First-principles data

Crystal	Space group	Theory	Result
cubic Hf<sub>3</sub>N<sub>4</sub>	Fd-3m	DFT-r2SCAN	volume of the unit cell (Z = 8) 739.2 Å³
orthorhombic ordered Zr<sub>0.5</sub>Ti<sub>0.5</sub>Si	Pmn2<sub>1</sub>	DFT-r2SCAN	volume of the unit cell (8 atoms) 129.8 Å³
B2 AuZn	Pm-3m	DFT-PBEsol	volume of the unit cell 30.62 Å³; number of atoms in the cell 2; volume per atom 15.31 Å³
monoclinic PdNb<sub>2</sub>S<sub>2</sub>Se<sub>4</sub>	C2/m	r2SCAN+rVV10	volume of the unit cell 381.0 Å³; number of formula units Z 2
cubic HfZr<sub>3</sub>P<sub>4</sub>	Pm-3m	DFT-HSE06	volume of the unit cell 145.0 Å³; number of formula units Z 1; volume per atom 18.13 Å³
Au3Zn8	C2/m	DFT-PBEsol	volume of the unit cell 321.1 Å³; number of formula units Z 2; volume per atom 14.59 Å³
rhombohedral Cu<sub>2</sub>SnCl<sub>6</sub>	R3	r2SCAN+D3(BJ)-ATM+SOC	volume of the unit cell (hexagonal axes) 622.9 Å³; number of atoms in the cell 27
rhombohedral NaSbOSe	R3m	SevenNet-0 (machine-learned potential)	volume of the unit cell (hexagonal axes, 12 atoms) 236.2 Å³; volume per atom 19.69 Å³